First-principles data

FeGa4Al in I4/mcm, #140; r2SCAN meta-GGA; rigidity modulus 50.1 GPa; elastic modulus 126 GPa; Poisson coefficient 0.26; density 6.34 g cm⁻³; bulk modulus under hydrostatic loading 86.8 GPa; elastic anisotropy (universal index) 0.19
BiMgVO5 in P21/c, #14; r2SCAN meta-GGA; Vzz(Bi) -62.3 ×10²¹ V/m²; Bi-site field-gradient asymmetry parameter 0.49; Bi NQCC (absolute value) 636 MHz; position of the highest-frequency peak in the bismuth NQR spectrum 104 MHz; Vzz(Mg) 0.74 ×10²¹ V/m²; Mg-site field-gradient asymmetry parameter 0.67
Pb6S5 in C2/m, -1% biaxial strain in the (001) plane; WC; density of states N(E) averaged over approximately EF ± 0.4 eV 0.194 states/eV per atom
CuIn2Se4 in I-4, #82; r²SCAN+rVV10; polarization-dependent reflectance difference (633 nm) 1 points; average interband ε2 from 800 to 2500 nm 5.1; ⟨σ_abs⟩/V over the 700–1350 nm band for a small sphere in H₂O 14.09 μm² per μm³; ⟨σ_abs⟩/V over the 400–700 nm band for a small sphere in H₂O 5.2 μm² per μm³
amorphous Si62Al15B14Ti9 oxide; r²SCAN with HSE06's shift (remark: a learned potential made the glass); calculated optical band gap (Tauc) 4.774 eV; refractive index at 633 nm 1.532
Ba2PtSi in R3m; r²SCAN+rVV10; electronic density of states N(EF) with SO coupling 0.79 per eV per atom
melt-quenched amorphous hafnium scandium oxide (Hf0.51Sc0.49O1.755); r²SCAN+rVV10 (remark: a learned potential made the glass); Cahill-Pohl lower limit to the thermal conductivity at 300 K 1.0 W m⁻¹ K⁻¹; Cahill-Pohl lower limit to the thermal conductivity at high T 1.2 W m⁻¹ K⁻¹; longitudinal sound velocity vl 5.44 km s⁻¹; transverse acoustic velocity 2.82 km s⁻¹
Ca2MnI6, sheet; HSE06 hybrid DFT; calculated maximum gap around the Fermi energy 4.330 eV; calculated energy separation between the highest filled and lowest empty states 4.330 eV; max. atomic spin moment ms 4.560 μ_B
CaEu2Cu2O6 in C2/c, #15; r²SCAN+U; real part of the dielectric function at 633 nm 4.4; dielectric loss factor ε″ at 633 nm wavelength 0.35
V2FeCo in Fm-3m, #225; r²SCAN+rVV10; density 7.58 g cm⁻³; E_hull (compound itself excluded from the hull) 114 meV per atom; cohesive energy 5.00 eV per atom; density of states at the Fermi energy 0.87 per eV per atom
Na2LiTlCl4 in Cmcm, #63; r²SCAN+rVV10; average Na Bader charge 0.88 e; average Li Bader charge 0.89 e; average Tl Bader charge 0.75 e; average Cl Bader charge -0.85 e
HgCd3Cl8 in R-3m, interstitial Hg; HSE06 hybrid DFT (remark: further charges may be stable); (+2/+1) level relative to the valence band maximum 2.40 eV; (+2/+1) level's depth below the conduction band minimum 1.38 eV; (+1/0) level relative to the valence band maximum 2.49 eV; donor ionization energy (+1/0) 1.29 eV